When Li2AuGa intermetallic (F-43m, no. 216) is calculated with r²SCAN, the unit cell volume (16 atoms) is 235.0 Å³.